[DFT-PBEsol] Ag4TeSe2 (P1): conventional cell volume (14 atoms) = 310.7 Å³
[rev-vdW-DF2] ZnS2C2Te6F6 (R-3, rhombohedral): unit cell volume (hexagonal axes) = 1169 Å³, number of formula units Z = 3
[DFT-HSE06] In2Mg2Se4S (P-3m1, trigonal): unit cell volume (Z = 1) = 236.2 Å³
[r2SCAN+rVV10] BiGaTeO6 (P-31c): unit-cell volume (18 atoms) = 229.1 Å³
[DFT-PBEsol] YInF6 (P4/mmm): volume of the conventional unit cell = 152.6 Å³, number of formula units Z = 1
[DFT-r2SCAN] BiAu2Ca2Sb (P3m1, trigonal): unit cell volume = 152.1 Å³, number of formula units Z = 1
[DFT-PBE] AuPt (Pm-3m, cubic): unit cell volume (Z = 1) = 33.53 Å³
[DFT-PBEsol] AlNiRuTa (P4mm, tetragonal): unit cell volume = 55.03 Å³, number of atoms in the cell = 4